r²SCAN+rVV10 run on Mg2GaSbTe2 [P3m1] finished: net magnetization = 0.00 Bohr magnetons per atom
r²SCAN+U run on Br2Cu3O4Sr2 [I4/mmm, tetragonal] finished: net magnetization = 0.09 Bohr magnetons per atom
r²SCAN+rVV10 run on Al2As4CdSn [Pmn2_1, orthorhombic] finished: net magnetization = 0.00 Bohr magnetons per atom
DFT (r2SCAN) run on BaTm2O4 [Cmcm] (remark: 4f moments left out) finished: net magnetization = 0.00 Bohr magnetons per atom
DFT (r2SCAN) run on LiN3 [C2/m, monoclinic] finished: net magnetization = 0.00 Bohr magnetons per atom
r²SCAN+U run on CdNi24O72Sr23 [Cm, monoclinic] finished: net magnetization = 0.00 Bohr magnetons per atom
DFT (r2SCAN) run on N2WZn [R3m, rhombohedral] finished: net magnetization = 0.00 Bohr magnetons per atom
DFT (r2SCAN) run on CrIrRu2 [Pnma, orthorhombic] finished: net magnetization = 0.00 Bohr magnetons per atom